DFT (r2SCAN) gives ZnPdLaCa (space group F4̄3m) a CIELAB lightness L* of 76, a CIE a* of -12, a b* value of 6 and a CIELAB chroma C* of 13. DFT (r2SCAN) gives Al₂Pt₅Y (space group I4/mmm) a CIELAB lightness L* of 77, a CIE a* of 0.00, a b* value of -2 and a CIELAB chroma C* of 2. DFT (r2SCAN) predicts that AlCuNiHf (space group P6̄m2) has a CIELAB lightness L* of 73, a CIE a* of 0.00, a b* value of -1 and a CIELAB chroma C* of 1. DFT (r2SCAN) gives Al₂InSc₃ (space group P4/mmm) a CIELAB lightness L* of 75, a CIE a* of 2, a b* value of 0.00 and a CIELAB chroma C* of 2. DFT (r2SCAN) gives PdRuY₂ (space group P4/mmm) a CIELAB lightness L* of 77, a CIE a* of -1, a b* value of 7 and a CIELAB chroma C* of 7. DFT (r2SCAN) predicts that AuCuPd₂ (space group P4/mmm) has a CIELAB lightness L* of 82, a CIE a* of 2, a b* value of 7 and a CIELAB chroma C* of 7. DFT (r2SCAN) predicts that CaNiSn (space group C2/m) has a CIELAB lightness L* of 74, a CIE a* of 0.00, a b* value of 9 and a CIELAB chroma C* of 9. DFT (r2SCAN) predicts that Rh₆NiCr (space group P4/mmm) has a CIELAB lightness L* of 89, a CIE a* of 1, a b* value of 2 and a CIELAB chroma C* of 3. DFT (r2SCAN) gives SnSc₆Sb₂Se₃ (space group C2/m) a CIELAB lightness L* of 69, a CIE a* of 1, a b* value of 3 and a CIELAB chroma C* of 3. DFT (r2SCAN) predicts that Zr5Ru6Al (space group Immm) has a CIELAB lightness L* of 75, a CIE a* of 2, a b* value of -1 and a CIELAB chroma C* of 2. DFT (r2SCAN) gives AlRhY₂ (space group P2₁/m) a CIELAB lightness L* of 79, a CIE a* of 2, a b* value of 8 and a CIELAB chroma C* of 9. r²SCAN+rVV10 predicts that Ba2GeSe (space group Cmcm) has a CIELAB lightness L* of 62, a CIE a* of -1, a b* value of -1 and a CIELAB chroma C* of 2. DFT (r2SCAN) predicts that TiAgAl (space group Imma) has a CIELAB lightness L* of 77, a CIE a* of 1, a b* value of 7 and a CIELAB chroma C* of 7. DFT (r2SCAN) gives La2YMg6 (space group P6/mmm) a CIELAB lightness L* of 86, a CIE a* of -2, a b* value of 3 and a CIELAB chroma C* of 4. DFT (r2SCAN) gives Ga₂Ni₃Mn (space group P4/mmm) a CIELAB lightness L* of 73, a CIE a* of 2, a b* value of 6 and a CIELAB chroma C* of 7. DFT (r2SCAN) predicts that L21 GaVNi₂ has a CIELAB lightness L* of 79, a CIE a* of 0.00, a b* value of -6 and a CIELAB chroma C* of 6.